DFT results

Task: estimate the DFT-PBEsol result for hexagonal CrNi$_{2}$ (space group P6$_{3}$/mmc) (remark: without LO-TO splitting).
Answer: top zone-centre optical mode 317 cm^-1

Q: What does DFT-r2SCAN give for tetragonal YRu$_{2}$Al$_{2}$B (space group P4/mmm)?
A: The density of electronic states at ε$_{F}$ is 0.39 per eV per atom.

Task: estimate the DFT-r2SCAN result for NaLa2TaO6 (space group P21/c).
Answer: shear modulus of elasticity 56.0 GPa, Young's modulus 143 GPa, Poisson ratio (ν) 0.28, ρ 6.91 g/cm³, modulus of hydrostatic compression 108 GPa and universal anisotropy 0.24

Q: What does r²SCAN+rVV10 give for HgAuBr4 (space group C2/c)?
A: The E_above_hull is 42 meV/atom, the cohesive energy is 2.05 eV/atom, the ρ is 6.67 g/cm³ and the spin-orbit-corrected formation energy per atom is -0.295 eV/atom.

Q: What does DFT-r2SCAN give for monoclinic SrZnTe$_{2}$ (space group Cc) (NM calculation)?
A: The volume per atom is 33.2 Å³/atom.

Q: What does PET-MAD-S 1.6 (machine-learned potential) give for TaNb3Ni2 (space group Amm2) (-1.6% biaxial strain in the (100) plane) (remark: without LO-TO splitting)?
A: The top zone-centre optical mode is 265 cm^-1.

Task: estimate the DFT-r2SCAN result for trigonal K$_{2}$Mg$_{2}$Ge$_{2}$O$_{7}$ (space group P$\bar{3}$1m).
Answer: mean K Bader volume 16.4 Å³, mean Mg Bader volume 4.7 Å³, mean Ge Bader volume 7.7 Å³ and mean O Bader volume 14.4 Å³

Q: What does DFT-r2SCAN give for trigonal Nd$_{2}$O$_{2}$(CN$_{2}$) (space group P$\bar{3}$m1) (remark: 4f levels left out)?
A: The calculated derivative of the smallest direct gap with respect to ln V is -1.58 eV and the modulus of hydrostatic compression is 117 GPa.

Task: estimate the PBEsol+SOC result for hexagonal Mn$_{6}$Ge$_{2}$P (space group P$\bar{6}$2m) (NM calculation).
Answer: average DOS within approximately ±0.2 eV of the Fermi level 1.411 states/eV per atom and E − E$_{FM}$ (FM-initialized reference) 198.3 meV per Mn atom

Q: What does DFT-r2SCAN give for monoclinic Na$_{3}$CrNp$_{2}$N$_{6}$ (space group C2/m)?
A: The E$_{form}$ is -0.92 eV/atom.

Q: What does r²SCAN+U+rVV10 give for TlMoH2Cl8 (space group P-1)?
A: The zz component of the Tl electric-field-gradient tensor in its principal axis system is 1.49 ×10²¹ V/m², the Tl quadrupolar asymmetry parameter η$_{Q}$ is 0.60, the zz component of the Mo electric-field-gradient tensor in its principal axis system is 11.0 ×10²¹ V/m², the Mo quadrupolar asymmetry parameter η$_{Q}$ is 0.30, the Mo quadrupolar coupling constant C$_{Q}$ (absolute value) is 5.83 MHz and the highest zero-field quadrupole resonance frequency of the Mo nuclei is 1.72 MHz.

Q: What does r²SCAN+rVV10 give for monoclinic Sr$_{2}$LaAgSe$_{4}$ (space group P2/m)?
A: The zz component of the Ag electric-field-gradient tensor in its principal axis system is 2.45 ×10²¹ V/m², the Ag quadrupolar asymmetry parameter η$_{Q}$ is 0.26, the zz component of the La electric-field-gradient tensor in its principal axis system is -4.33 ×10²¹ V/m², the La quadrupolar asymmetry parameter η$_{Q}$ is 0.61, the La quadrupolar coupling constant C$_{Q}$ (absolute value) is 21.5 MHz and the highest zero-field quadrupole resonance frequency of the La nuclei is 4.44 MHz.

Q: What does DFT-r2SCAN give for rhombohedral CuTi$_{2}$N$_{3}$ (space group R$\bar{3}$m)?
A: The net magnetic moment μ is 0.00 Bohr magnetons per atom.

Task: estimate the DFT (LDA) result for orthorhombic Ta$_{3}$PbC (space group Cmcm) (remark: doubtful: it includes the strain energy of another functional's geometry).
Answer: E$_{form}$ -0.12 eV/atom

Q: What does DFT (LDA) give for orthorhombic AuCu$_{2}$Sn (space group Amm2)?
A: The calculated band gap is 0.00 eV.

Q: What does DFT-r2SCAN give for La3RuTl (space group P63/m)?
A: The ⟨q$_{Bader}$⟩(La) is 1.07 e, the ⟨q$_{Bader}$⟩(Ru) is -1.43 e and the ⟨q$_{Bader}$⟩(Tl) is -1.78 e.

Task: estimate the r²SCAN and r²SCAN+rVV10 result for rhombohedral SiP$_{2}$Se$_{6}$ (space group R3).
Answer: ε$_{∞}$ 8.33, ionic part of the relative permittivity 3.16, n 2.89, refractive index anisotropy (Δn) 0.811, sub-bandgap reflectance 0.236 and α$_{el}$ 37.1 Å³ per formula unit

Q: What does DFT-r2SCAN give for NASICON-type KZr$_{2}$(AsO$_{4}$)$_{3}$?
A: The ω$_{LO}$,max is 1020 cm^-1.

Task: estimate the PET-OMat-S (machine-learned potential) result for tetragonal Ni$_{8}$Zn (space group I4/mmm) (ε_[110] = -1%, uniaxial).
Answer: total energy per atom referenced to zero strain 0.452 meV/atom and longitudinal stress in uniaxial tension (+) or compression (−) -1.297 GPa

Q: What does DFT-HSE06 give for the $\mathrm{C_{As}}$ defect in cubic ordered In$_{0.75}$Al$_{0.25}$As (space group P$\bar{4}$3m)?
A: The (0/1-) charge transition level above the VBM is 0.04 eV and the (0/1-) charge transition level below the CBM is 0.99 eV.

Q: What does r²SCAN + SOC give for hexagonal Co$_{2}$SbTe (space group P$\bar{6}$m2)?
A: The spin contribution to the magnetization is 0.43 T.

Q: What does DFT-r2SCAN give for orthorhombic NiRh$_{5}$Al$_{6}$ (space group Immm)?
A: The modulus of hydrostatic compression is 205 GPa.

Q: What does DFT-r2SCAN give for monoclinic Ba$_{3}$Mg$_{4}$Ag$_{2}$ (space group C2/m)?
A: The ε′(633 nm) is -9.9 and the absorptive part ε$_{2}$ of the complex permittivity for 633 nm light is 11.

Task: estimate the DFT-r2SCAN result for orthorhombic BaZn(CN$_{2}$)$_{2}$ (space group Pbca).
Answer: static ε$_{r}$ 8.2

Q: What does r²SCAN+rVV10 give for Nd3AgSiSe7 (space group P63) (at 600 K)?
A: The cutoff frequency for 50% of the phonon heat transport in 100 nm grains is 42 cm^-1 and the cutoff frequency for 90% of the phonon heat transport in 100 nm grains is 89 cm^-1.

Task: estimate the DFT-r2SCAN result for cubic ordered Hf$_{0.5}$Zr$_{0.5}$Al$_{2}$ (space group F$\bar{4}$3m).
Answer: bulk elastic modulus 125 GPa

Q: What does DFT-HSE06 give for monoclinic ScIn(PO$_{4}$)$_{2}$ (space group C2/m)?
A: The calculated minimum direct band gap is 5.68 eV, the calculated electronic band gap E$_{g}$ with SOC included is 5.60 eV, the ρ is 4.00 g/cm³ and the energy above the convex hull of competing phases is 20 meV/atom.

Q: What does r²SCAN+rVV10 with HSE06 band edges give for the $\mathrm{V_{Zn}}$ defect in tetragonal ZnSnSb$_{2}$ (space group I$\bar{4}$2d) (in the growth limit that most favours this defect) (remark: further charges may be stable)?
A: The defect formation energy with E$_{F}$ halfway between the VBM and CBM is 0.97 eV.

Q: What does DFT-r2SCAN give for GaB2P2Sb (space group P3m1)?
A: The lowest q = 0 optical phonon frequency ν$_{opt}$ (minus sign if imaginary) is 90.83 cm^-1, the lattice thermal conductivity (κ$_{xx}$ + κ$_{yy}$ + κ$_{zz}$)/3 at 300 K is 59.91 W/(m·K), the in-plane (⊥ c) lattice thermal conductivity at 300 K is 64.66 W/(m·K), the lattice contribution to the c-axis thermal conductivity at 300 K is 50.41 W/(m·K) and the isotropic average of the lattice thermal conductivity tensor at 300 K in the absence of isotopic disorder is 66.16 W/(m·K).

Task: estimate the DFT-r2SCAN result for trigonal SrFePtO$_{6}$ (space group P312).
Answer: calculated band gap 0.18 eV

Task: estimate the r²SCAN + SOC result for orthorhombic Mn$_{5}$Co$_{6}$Ge (space group Immm).
Answer: spin contribution to the magnetization 1.78 T

Task: estimate the r²SCAN+rVV10 result for Ca3As2 (space group R-3c).
Answer: E$_{form}$ -1.32 eV/atom